Simulation summary

- Co3Fe [Immm]: DFT-r2SCAN formation energy from the elements -0.10 eV atom⁻¹
- TiCu6Zn6 [Immm]: DFT-r2SCAN formation energy from the elements -0.09 eV atom⁻¹
- AgMg2InTe4 [I-42m]: r2SCAN+rVV10 formation energy from the elements -0.67 eV atom⁻¹
- AlCuNiTa [F-43m]: RPA@r2SCAN formation energy from the elements -0.25 eV atom⁻¹